C₄H₄FN₃O [P2₁/c, #14] was studied in r2SCAN+rVV10, where its occupation n_2p per N atom equals 3.8, its occupied N 2p band center relative to the valence band maximum equals -5.25 eV, its occupation n_2p per F atom equals 5.2 and its occupied F 2p band center relative to the valence band maximum equals -6.49 eV.
Within DFT (r2SCAN), ZrMo₂SiC₄ [P3m1, #156] (biaxially strained by -0.5% in the (101̄0) plane) is found to have a min. optical phonon freq. at Γ (imag. as negative) of 85.37 1/cm.